When Sc₃AuN (space group Imma) is calculated with r2SCAN meta-GGA, the lowest antisite pair formation energy is 5.33 eV.
We ran r2SCAN meta-GGA on La2Al3 (space group Cmce) and found that its lowest antisite pair formation energy is 2.65 eV.